First-principles data

[r²SCAN+rVV10] monoclinic Sn5Cu6: net magnetic moment = 0.00 μB/atom
[MS0] CdPdMnTi (space group No. 47), (010) biaxial strain, ε = -1.5% (remark: doubtful): net magnetic moment = 0.38 μB/atom
[r2SCAN] Zr4Co2In5 (space group P2/m): net magnetic moment = 0.00 μB/atom
[r²SCAN+rVV10] CuCsPoTe2Se (space group No. 19): net magnetic moment = 0.00 μB/atom